According to r²SCAN, EuPt2 (space group P63/mmc, No. 194) has a ΔH_f of -1.0 eV per atom. According to r²SCAN, LiBi3O4I2 (space group Amm2, No. 38) has a ΔH_f of -1.3 eV per atom. At the r²SCAN level, Rb2Ni3Te4 (space group Fmmm, No. 69) shows a ΔH_f of -0.5 eV per atom. According to r²SCAN, K2CaAu3Bi3 (space group P63/mcm) (no spin) has a ΔH_f of -0.4 eV per atom. According to r²SCAN, EuIrZn2Sb (space group I4mm, No. 107) has a ΔH_f of -0.5 eV per atom. According to GGA-PBEsol, Ca4PdCd3 (space group Im-3m) has a ΔH_f of -0.4 eV per atom. At the r²SCAN level, La3Ir2 (space group R-3, No. 148) shows a ΔH_f of -0.7 eV per atom. According to r²SCAN, Li47N11Te7 (space group Cm) has a ΔH_f of -0.7 eV per atom. According to r2SCAN+rVV10, WSSe (space group Cm) (remark: doubtful: it includes the strain energy of another functional's geometry) has a ΔH_f of -0.8 eV per atom. According to optB86b-vdW, TeICl (space group P21/m, No. 11) has a ΔH_f of -0.3 eV per atom. According to r²SCAN, Rb(AsF3)(BF4) (space group P-1, No. 2) has a ΔH_f of -2.8 eV per atom. According to PET-MAD-S 1.6 (machine-learned potential), ordered CdS0.8Se0.2 (space group Immm, No. 71) has a ΔH_f of -0.7 eV per atom.